{"compound": "La2Ir", "space_group": "Pnnm", "method": "a learned potential, on a structure that the potential relaxed and DFT didn't", "volume by a learned potential, on a structure that it relaxed and DFT didn't [Å³ per atom]": 32.59, "formation energy by a learned potential, on a structure that it relaxed and DFT didn't [eV per atom]": -0.492, "energy above rivals by a learned potential, on a structure that it relaxed and DFT didn't [meV per atom]": 57}